Simulation summary

| compound | symmetry | method | result |
|---|---|---|---|
| rhombohedral La₂CdSiO₆ | No. 148 | SevenNet-l3i5 (machine-learned potential) | unit cell volume (hexagonal axes) 382.8 Å³; number of atoms in the cell 30 |
| tetragonal Ta-Co-Ga compound TaCo₄Ga₃ | No. 139 | PET-OMat-S (machine-learned potential) | unit-cell volume 202.2 Å³; number of formula units Z 2 |
| ScAl4GaN6 | Cm | PBEsol | cell volume (Z = 2) 216.2 Å³ |
| Be3BN | R-3m | PBEsol | unit cell volume (hexagonal axes) 225.6 Å³; number of formula units Z 6 |
| Sc2PdZn | P4/mmm | PBEsol | unit cell volume 70.72 Å³; number of atoms in the cell 4; volume per atom 17.68 Å³ |
| orthorhombic In₂AgSbTe₂ | No. 36 | PET-OMat-S (machine-learned potential) | volume of the conventional unit cell 867.2 Å³; number of atoms in the cell 24 |
| tetragonal V-Pd-Cu-Zn compound V₃PdCu₃Zn | No. 99 | PET-MAD-S 1.6 (machine-learned potential) | unit cell volume (8 atoms) 103.0 Å³; volume per atom 12.88 Å³ |
| ScGeInTe4 | I-4m2 | PET-MAD-S 1.6 (machine-learned potential) | volume of the conventional unit cell (Z = 2) 419.3 Å³; volume per atom 29.95 Å³ |
| tetragonal Ca-Y-Pt compound CaYPt₂ | No. 123 | PET-OMat-S (machine-learned potential) | volume of the unit cell (4 atoms) 86.51 Å³ |
| BC2P | P2221 | MACE-MPA-0 (machine-learned potential) | volume of the unit cell 66.52 Å³; number of atoms in the cell 8 |
| rock-salt TiN | Fm-3m | PET-OMAD-S (machine-learned potential) | unit cell volume 74.24 Å³; number of formula units Z 4; volume per atom 9.280 Å³ |
| hexagonal WH (tungsten hydride) | No. 194 | LAK | volume of the conventional unit cell 36.18 Å³; number of formula units Z 2 |
| TiCoGa4Ge | P4/mmm | r2SCAN | cell volume V 106.3 Å³; number of formula units Z 1 |
| hexagonal Pd-Zn-Pb compound Pd₄ZnPb | No. 187 | PBE | unit-cell volume (Z = 1) 100.7 Å³; volume per atom 16.78 Å³ |
| MgB4 | Pnma | rev-vdW-DF2 | cell volume V (20 atoms) 178.0 Å³ |
| monoclinic V-W-Mo compound V₃WMo | No. 12 | r2SCAN | volume of the unit cell 283.4 Å³; number of atoms in the cell 20; volume per atom 14.17 Å³ |
| cubic Ag₃VTe₄ (silver vanadium telluride) | No. 215 | r2SCAN+rVV10 | volume of the conventional unit cell 252.0 Å³; number of atoms in the cell 8; volume per atom 31.50 Å³ |
| cubic Co-Mn compound CoMn | No. 221 | vdW-DF | cell volume 24.31 Å³; number of formula units Z 1; volume per atom 12.15 Å³ |
| trigonal KCeNi₂P₂ (potassium cerium nickel phosphide) | No. 164 | r2SCAN | unit cell volume 118.0 Å³; number of formula units Z 1; volume per atom 19.67 Å³ |
| triclinic Ba₂B₁₀O₁₇ | No. 2 | r2SCAN | unit cell volume 625.8 Å³; number of formula units Z 2 |
| wolframite-type ScTaO4 | P2/c | SevenNet-l3i5+D3(BJ) (machine-learned potential) | unit cell volume 141.3 Å³; number of atoms in the cell 12 |
| trigonal Sc-Ru-Rh-Al compound Sc₂Ru₃RhAl₄ | No. 156 | r2SCAN | cell volume 166.5 Å³; number of atoms in the cell 10 |
| TiCu3Al2 | P4/mmm | PET-OMat-S (machine-learned potential) | volume of the unit cell 81.57 Å³; number of formula units Z 1; volume per atom 13.60 Å³ |
| rhombohedral SnZn₃MgSiO₈ | No. 160 | r2SCAN+D3(BJ)-ATM | cell volume V (hexagonal axes) 440.9 Å³; number of formula units Z 3 |
| orthorhombic W-Ru-Cu compound W₂RuCu | No. 65 | HSE06 | cell volume V (Z = 2) 113.3 Å³ |
| tetragonal HfSiO₄ | No. 119 | SevenNet-l3i5 (machine-learned potential) | unit-cell volume 138.3 Å³; number of atoms in the cell 12 |
| orthorhombic Na₆CrO₈ | No. 31 | r2SCAN | unit cell volume (30 atoms) 382.2 Å³ |
| InB3N3As | P3m1 | r2SCAN | unit-cell volume (8 atoms) 98.04 Å³ |
| corundum-type In₂O₃ | No. 167 | r2SCAN | unit cell volume (hexagonal axes, 30 atoms) 382.8 Å³ |
| hexagonal WZr₃Te₈ (tungsten zirconium telluride) | No. 187 | rVV10 | unit cell volume 365.1 Å³; number of atoms in the cell 12 |
| monoclinic Sc₅InN₆ (scandium indium nitride) | No. 12 | PET-OMat-S (machine-learned potential) | unit cell volume 282.5 Å³; number of atoms in the cell 24 |
| triclinic C₆H₄F₄I₂N₂ | No. 2 | SevenNet-0+D3(BJ) (machine-learned potential) | conventional cell volume 250.7 Å³; number of formula units Z 1 |